DFT results

GaZn3Mg12Se16 [R3m, #160]
functional: HSEsol
total magnetic moment: 0.00 μB per formula unit

CrTiP [P-62m, #189]
functional: DFT (r2SCAN)
total magnetic moment: 0.28 μB per formula unit

VTi3O6 [Cc, #9]
functional: DFT (r2SCAN)
total magnetic moment: 0.00 μB per formula unit

Sn3Ba4SiO12 [Im-3m, #229]
functional: DFT (r2SCAN)
total magnetic moment: 0.00 μB per formula unit

trichloroamine (NCl3) [Cmc21, #36]
functional: r2SCAN+D4
total magnetic moment: 0.00 μB per formula unit

L10 GaMn
functional: DFT-PBE
remark: other calculations of this phase find no net moment
total magnetic moment: 2.48 μB per formula unit

MnO [C2/m]
functional: DFT (r2SCAN)
total magnetic moment: 0.00 μB per formula unit

GaRa2SbS5 [Pnma, #62]
functional: r2SCAN+rVV10
total magnetic moment: 0.00 μB per formula unit

CrTaC2 [R-3m, #166]
functional: AM05
remark: another spin order may be lower
total magnetic moment: 1.53 μB per formula unit

SnIn14MgO24 [P-1, #2]
functional: DFT (r2SCAN)
total magnetic moment: 0.00 μB per formula unit

V2MnS4 [P-1, #2]
functional: HSE12
remark: not the ground state
total magnetic moment: 0.00 μB per formula unit

CrPbTlF6 [P-31c, #163]
functional: PBE+U
remark: another spin order may be lower
total magnetic moment: 3.00 μB per formula unit

NiPtCo4Fe4 [Amm2, #38]
functional: DFT (r2SCAN)
remark: another spin order may be lower
total magnetic moment: 19.27 μB per formula unit

FeRbBr3 [C2/c, #15]
functional: r2SCAN+U+rVV10
total magnetic moment: 0.00 μB per formula unit

Hf5Si3N [P63/mcm, #193]
functional: DFT (r2SCAN)
total magnetic moment: 0.00 μB per formula unit

NbCd2LuO6 [R3, #146]
functional: r2SCANh
total magnetic moment: 0.00 μB per formula unit

costibite cobalt sulfoantimonide [Pmn21, #31]
functional: r2SCAN+rVV10
total magnetic moment: 0.00 μB per formula unit

VFePdNi [P2/m]
functional: WC
remark: another spin order may be lower
total magnetic moment: 2.41 μB per formula unit

ZnMg3O4 [R-3m, #166]
functional: r2SCAN+rVV10
total magnetic moment: 0.00 μB per formula unit

cubic perovskite rubidium nickel trifluoride
functional: r2SCAN+U
total magnetic moment: 0.00 μB per formula unit

perovskite NiCaH3
functional: DFT (r2SCAN)
total magnetic moment: 0.00 μB per formula unit

Zn2(NH2)P [C2]
functional: DFT (r2SCAN)
total magnetic moment: 0.00 μB per formula unit

AlMnCrMo [F-43m, #216]
functional: DFT-PBEsol
remark: another spin order may be lower
total magnetic moment: 2.02 μB per formula unit

Fe4HfMg [F-43m, #216]
functional: DFT (r2SCAN)
total magnetic moment: 8.2 μB per formula unit

LaNiPO [P4/nmm]
functional: r2SCAN+rVV10
total magnetic moment: 0.00 μB per formula unit

MnNi2TeO6 [R3, #146]
functional: r2SCAN+U
total magnetic moment: 1.0 μB per formula unit

AlSrSiH [P3m1, #156]
functional: DFT (r2SCAN)
total magnetic moment: 0.00 μB per formula unit

Ir6Mn7NaAs [P4/nmm, #129]
functional: DFT (r2SCAN)
total magnetic moment: 0.00 μB per formula unit

GaNiHf4 [P4/mcc, #124]
functional: DFT (r2SCAN)
remark: the magnetic order is undecided
total magnetic moment: 0.51 μB per formula unit

MgHfH6 [Pm-3]
functional: DFT-PBE
total magnetic moment: 0.00 μB per formula unit

Ni3MnSc2 [Cmmm, #65]
functional: DFT (r2SCAN)
remark: another spin order may be lower
total magnetic moment: 4.43 μB per formula unit

GaCuF6 [R-3, #148]
functional: DFT-PBE
total magnetic moment: 0.00 μB per formula unit